First-principles data

r2SCAN + spin-orbit coupling gives n-type conduction in Ag2Sc2TiS6 in P-31m, trigonal (remark: The undoped crystal's own electrons and holes change the coefficient by 10 μV/K or more up to 10¹⁸ per cm³ at 600 K and up to 10¹⁹ at 900 K, and the second set's often at heavier doping and lower temperature too. Those values, of which some even have their sign reversed, hang on the gap, and on giving electrons and holes the same relaxation time. r2SCAN usually makes a gap too narrow. HSE06 gives these bands a gap of 1.23 eV) a S (600 K, doping 1e+18 cm⁻³) of -544 μV K⁻¹, a S (600 K, doping 1e+19 cm⁻³) of -469 μV K⁻¹, a S (600 K, doping 1e+20 cm⁻³) of -276 μV K⁻¹ and a S (600 K, doping 1e+21 cm⁻³) of -112 μV K⁻¹.
r2SCAN+U predicts that CoI2O9 in P-3c1 has a bulk modulus B of 113 GPa.
r2SCAN gives HfSi on SiGe(110) an interfacial energy σ of 1.41 J m-2.
r2SCAN gives La2MnZrS6 in P21/c (at 600 K) a single-grain lattice thermal conductivity κ_l (a axis, 100 nm grain) of 0.76 W/(m K), a lattice thermal conductivity along the b axis within a single 100 nm grain of 0.87 W/(m K) and a grain-interior phonon thermal conductivity parallel to c at 100 nm grain size of 0.81 W/(m K).